Simulation summary

r2SCAN meta-GGA predicts that tetragonal Al$_{2}$SiSe (I-42d) (calculated at 300 K) has a κ$_{ph}$ of 18 W/mK, a κ$_{L}$ (isotopically pure) of 19 W/mK, a κ$_{L}$ at 100 nm grain size of 8.5 W/mK, a thermal diffusivity of the lattice of 12 mm²/s, an isochoric volumetric heat capacity of 1.54 MJ/(m³ K) and a mode-heat-capacity-weighted average anharmonic linewidth as a percentage of frequency of 0.77.
r2SCAN+rVV10 gives monoclinic K$_{2}$CaThSe$_{4}$ (P2/m) (calculated at 300 K) a median heat-carrier speed in the most thermally conductive direction of 1.4 km s⁻¹ and a median relaxation time of heat-carrying phonons along the highest-κ direction of 11 ps.